Simulation summary

At the r2SCAN+rVV10 level, C18H12MnN2O4 (space group P-1) shows an average atomic basin volume of nitrogen from Bader analysis of 13.9 Å3, an average atomic basin volume of hydrogen from Bader analysis of 6.3 Å3, an average atomic basin volume of manganese from Bader analysis of 10.6 Å3, an average atomic basin volume of carbon from Bader analysis of 10.3 Å3 and an average atomic basin volume of oxygen from Bader analysis of 16.5 Å3.
According to r2SCAN+U, Ba3U4O12 (space group C2/m) has an average atomic basin volume of barium from Bader analysis of 23.7 Å3, an average atomic basin volume of uranium from Bader analysis of 16.5 Å3 and an average atomic basin volume of oxygen from Bader analysis of 15.8 Å3.